Simulation summary

We ran r2SCAN meta-GGA on Ca2YGaO (space group P4/mmm) and found that its calculated band gap is 0.00 eV. We ran r2SCAN+rVV10 on LiIn2PaSe4 (space group P2/m) and found that its calculated band gap is 0.41 eV.